C8H14CoO12 in P-1, #2; r²SCAN+U+rVV10; total magnetic moment 3.00 μB per formula unit
NaBiO3 in Pnma, #62; DFT (r2SCAN); total magnetic moment 0.00 μB per formula unit
K3Au in Pnma, #62; r²SCAN+rVV10; total magnetic moment 0.00 μB per formula unit
MgHfCoNi in F-43m, #216; DFT (r2SCAN); magnetic moment per formula unit 0.00 μB
HfTi2N3 in Immm, #71; DFT (r2SCAN); total spin moment 0.00 μB per formula unit
NiMnI2 in P3m1; r²SCAN+rVV10; total spin moment per formula unit 0.00 μB
Co4Ni in Immm, #71; DFT (r2SCAN); magnetic moment per formula unit 7.90 μB
Sr2FeWO6 in P1; r²SCAN+U; total spin moment 0.00 μB/formula unit